Calculated properties

We ran r2SCAN on SC16 GaAs and found that its cell volume V (Z = 8) is 337.3 Å³ and its volume per atom is 21.08 Å³.
We ran r2SCAN on perovskite NaSbO3 (space group Pnma, No. 62) and found that its unit cell volume (20 atoms) is 226.0 Å³.